r2SCAN meta-GGA gives Sr2Ni4BiSb3 [P-4m2] a states at Fermi level with spin-orbit coupling of 0.58 per eV per atom.

r2SCAN meta-GGA gives Mg7Pd2In2 [Immm] an elastic constant (C11) of 100 GPa, an elastic constant (C12) of 39.3 GPa, an elastic constant (C13) of 45.0 GPa, an elastic constant (C22) of 99.0 GPa, an elastic constant (C23) of 54.1 GPa and an elastic constant (C33) of 66.9 GPa.

r2SCAN meta-GGA predicts that the (001) surface of TlBiF$_{4}$ [P2$_{1}$/m] has a surface energy of 0.16 J/m².

r2SCAN meta-GGA predicts that the (001) surface of LiY$_{2}$CuSe$_{4}$ [P2/m] has a surface ionization energy of 5.46 eV.

r2SCAN meta-GGA predicts that KPO$_{3}$NH$_{3}$ [P2$_{1}$/c] (at 300 K) has a frequency below which heat is carried in 100 nm grains (50%) of 60 cm-1 and a frequency below which heat is carried in 100 nm grains (90%) of 139 cm-1.

r²SCAN+rVV10 predicts that monoclinic ZrS$_{3}$ (001) deposited on cubic C (110) has a shortest distance across of 1.84 Å.

r²SCAN+U predicts that perovskite ErCrO$_{3}$ (remark: without LO-TO splitting) has a highest zone-center phonon frequency of 707 cm⁻¹.

r2SCAN meta-GGA predicts that Cu$_{3}$Ga [P6$_{3}$/mmc] has a width of hyperbolic range of 0.00 eV and a mean interband ε2 from 800 to 2500 nm of 25.

r2SCAN meta-GGA gives a random alloy of Fe0.25Rh0.75Ga3 [P42/mnm] a volume of 16.9 Å³ per atom.

r2SCAN meta-GGA gives Ca$_{10}$V$_{3}$O$_{12}$(PO$_{4}$)$_{3}$F$_{2}$ [P$\bar{6}$] a volume of 13.0 Å³ per atom.

r2SCAN meta-GGA predicts that LaNiRhSi2 [P4/nmm] has a plasma frequency of 3.64 eV, a rms Fermi velocity of 4.93 ×10⁵ m/s, a resistivity times mean free path of 18.7 ×10⁻¹⁶ Ω m², a lowest plasma frequency of 1.97 eV, a highest plasma frequency of 4.23 eV and a resistivity times mean free path along best axis of 13.8 ×10⁻¹⁶ Ω m².

r²SCAN+U predicts that Sr$_{3}$Fe$_{2}$TiO$_{9}$ [P4/mmm] has a field gradient Vzz (Fe) of -2.18 ×10²¹ V/m², a field gradient's asymmetry (Fe) of 0.00, a field gradient Vzz (Ti) of 2.74 ×10²¹ V/m², a field gradient's asymmetry (Ti) of 0.00, a quadrupole coupling size (Ti) of 16.4 MHz and a highest NQR line (Ti) of 3.51 MHz.